Computed values

crystal	space group	functional	result
Cd1 Hg1 Mg1 S3	P3m1, trigonal	PET-MAD-S 1.6+D3(BJ) (machine-learned potential)	cell volume V 292.1 Å³; number of atoms in the cell 12; volume per atom 24.34 Å³
Ba2 Cd1 Cu1	R3m, rhombohedral	MACE-MPA-0 (machine-learned potential)	unit-cell volume (hexagonal axes) 508.7 Å³; number of formula units Z 3; volume per atom 42.39 Å³